Within HSE06, LiZr2N3 (Cmcm, #63) is found to have a lattice thermal conductivity along a at 300 K by the Boltzmann equation in HSE06 of 10.86 W/(m K), a lattice thermal conductivity along b at 300 K by the Boltzmann equation in HSE06 of 10.04 W/(m K), a lattice thermal conductivity along c at 300 K by the Boltzmann equation in HSE06 of 20.99 W/(m K), a free path beyond which half of the heat is carried at 300 K by the Boltzmann equation in HSE06 of 72.1 nm, a mean lattice thermal conductivity with one isotope of each element at 300 K by the Boltzmann equation in HSE06 of 14.21 W/(m K) and a share of the heat-carrying phonons' scattering that is by four-phonon collisions at 300 K by the Boltzmann equation in HSE06 of 9.4 %. Zn2TiON2 (Cmc21) was studied in HSE06, where its lattice thermal conductivity along a at 300 K by the Boltzmann equation in HSE06 equals 3.90 W/(m K), its lattice thermal conductivity along b at 300 K by the Boltzmann equation in HSE06 equals 4.17 W/(m K), its lattice thermal conductivity along c at 300 K by the Boltzmann equation in HSE06 equals 7.00 W/(m K), its free path beyond which half of the heat is carried at 300 K by the Boltzmann equation in HSE06 equals 27.4 nm, its mean lattice thermal conductivity with one isotope of each element at 300 K by the Boltzmann equation in HSE06 equals 5.10 W/(m K) and its share of the heat-carrying phonons' scattering that is by four-phonon collisions at 300 K by the Boltzmann equation in HSE06 equals 19.9 %.